{"compound": "Sc3Pt5", "space_group": "Cmmm", "system": "(221) surface", "method": "the study of adsorption in HSE06+D4 (starting from r²SCAN's structures)", "ΔE_ads(CO) at the HSE06-D4 level [eV]": -2.12}